{"compound": "triclinic In3Sc3Sb2Te4", "space_group": "#2", "method": "PBEsol", "unit-cell volume [Å³]": 335.1, "number of atoms in the cell": 12, "volume per atom [Å³]": 27.92}
{"compound": "CuBr", "space_group": "Fm-3m", "method": "GFN1-xTB (tight binding)", "unit-cell volume (Z = 4) [Å³]": 159.3}
{"compound": "Hf2Sn2O", "space_group": "P-3m1", "method": "r2SCAN-L", "unit-cell volume [Å³]": 101.8, "number of atoms in the cell": 5}
{"compound": "tetragonal calcium cadmium oxide (CaCdO2)", "space_group": "#123", "method": "r2SCAN", "unit-cell volume [Å³]": 53.44, "number of atoms in the cell": 4}